Simulation summary

crystal & symmetry & method & result \\
\hline
MnCrP₂ & Pmn2₁ & r²SCAN & C11 142 GPa; C12 7.5 GPa; C13 36.6 GPa; C22 170 GPa; C23 35.6 GPa; C33 188 GPa \\
Y4RhGa & C2/c & r²SCAN & C44 28.1 GPa; C55 22.3 GPa; C66 7.0 GPa; C15 10.9 GPa; C25 4.6 GPa; C35 -5.8 GPa \\
beta-BiI & C2/m & r2SCAN+rVV10 & C46 -0.8 GPa \\
VCaSi₂O₇ & C2 & r2SCAN+U & C44 87.7 GPa; C55 103 GPa; C66 71.8 GPa; C15 -7.8 GPa; C25 34.5 GPa; C35 13.7 GPa \\
Sc3Mn2RhSi3 & Amm2 & r²SCAN & C11 184 GPa; C12 63.6 GPa; C13 85.1 GPa; C22 191 GPa; C23 58.9 GPa; C33 221 GPa \\
BaAuInGa2 & Imm2 & r²SCAN & C44 32.7 GPa; C55 38.1 GPa; C66 28.0 GPa \\
C₁₄H₁₆N₂O₈Zn & P-1 & r2SCAN+rVV10 & C45 -7.5 GPa; C46 1.3 GPa; C56 -0.3 GPa \\
Sn₂Zr₃S₈ & C2/m & r2SCAN+rVV10 & C11 78.1 GPa; C12 24.8 GPa; C13 35.2 GPa; C22 95.2 GPa; C23 42.5 GPa; C33 88.0 GPa \\
C₂₀H₁₀N₄O₂ & P-1 & r2SCAN+rVV10 & C11 22.2 GPa; C12 13.5 GPa; C13 11.5 GPa; C22 51.2 GPa; C23 6.2 GPa; C33 47.7 GPa \\
CrVO4 & P21 & r2SCAN+U & C11 304 GPa; C12 148 GPa; C13 108 GPa; C22 232 GPa; C23 116 GPa; C33 350 GPa \\
Pt₂Y₇Se₂ & Imm2 & r²SCAN & C11 123 GPa; C12 55.5 GPa; C13 51.7 GPa; C22 121 GPa; C23 41.6 GPa; C33 90.4 GPa \\
CeAgGe & P63mc & r²SCAN & C11 154 GPa; C12 59.3 GPa; C13 46.7 GPa; C33 83.5 GPa; C44 47.9 GPa \\